* gold monoiodide (AuI) (C2/m): rVV10 unit cell volume 282.6 Å³, number of atoms in the cell 8, volume per atom 35.32 Å³
* CaRhNiGa2 (I-4m2): DFT (r2SCAN) unit cell volume (10 atoms) 173.0 Å³
* SrGaAl (P-6m2): DFT (r2SCAN) unit cell volume 80.34 Å³, number of atoms in the cell 3
* In2Al3P2As3 (R3m): DFT (PBEsol) unit cell volume (hexagonal axes) 714.8 Å³, number of formula units Z 3, volume per atom 23.83 Å³
* HfAlSe (P4/nmm): DFT (r2SCAN) unit cell volume (Z = 2) 116.0 Å³
* K2CaPu3O12 (C2/m): DFT (r2SCAN) unit cell volume (Z = 2) 575.3 Å³
* Cu2Ge (P4/nmm): DFT (r2SCAN) unit cell volume (6 atoms) 81.47 Å³, volume per atom 13.58 Å³
* Ba3ZnN2O (P4/mmm): hybrid DFT (HSE06) unit cell volume (Z = 1) 154.3 Å³
* Hf5Bi4 (I4/m): MACE-MPA-0 (machine-learned potential) unit cell volume 468.4 Å³, number of atoms in the cell 18
* ZrPo2Te3 (Cmcm): optB88-vdW unit cell volume (Z = 4) 866.2 Å³, volume per atom 36.09 Å³
* Sn(IO3)4 (P-1): r²SCAN+rVV10 unit cell volume (17 atoms) 260.9 Å³
* CoAuSn4 (P4/mmm): DFT (r2SCAN) unit cell volume (6 atoms) 133.5 Å³
* CuPt-ordered InGaP2 (R3m): DFT (PBE) unit cell volume (hexagonal axes, 12 atoms) 283.6 Å³
* ordered Sr0.5Ba0.5TiO3 (Fm-3m): DFT (PBEsol) unit cell volume 490.2 Å³, number of atoms in the cell 40
* HfTaSi (Ima2): DFT (PBEsol) unit cell volume (Z = 4) 202.3 Å³
* SnCSi2O8 (C2): MACE-MPA-0 (machine-learned potential) unit cell volume 303.4 Å³, number of atoms in the cell 24
* NbRu2Cu (Fm-3m): PET-MAD-S 1.6 (machine-learned potential) unit cell volume 225.2 Å³, number of formula units Z 4
* TiFeB2 (Pmn21): SevenNet-l3i5 (machine-learned potential) (remark: not the ground state) unit cell volume 74.62 Å³, number of atoms in the cell 8, volume per atom 9.328 Å³
* CaSn3Te4 (I4132): DFT (r2SCAN) unit cell volume 2093 Å³, number of formula units Z 8, volume per atom 32.71 Å³
* NaZr2SbTe2 (R-3m): DFT (PBEsol) unit cell volume (hexagonal axes) 476.1 Å³, number of atoms in the cell 18
* Mo4S4SeTe3 (P3m1): PBE+D3(BJ) unit cell volume 238.3 Å³, number of formula units Z 1
* GaAl2PAs2 (I-4m2): GFN1-xTB (tight binding) unit cell volume 266.2 Å³, number of formula units Z 2
* Ag2PbSiO4 (I-4): MACE-MPA-0 (machine-learned potential) unit cell volume (16 atoms) 240.1 Å³, volume per atom 15.01 Å³
* MgLa6Si (P4/mmm): DFT (PBEsol) unit cell volume 234.1 Å³, number of formula units Z 1, volume per atom 29.26 Å³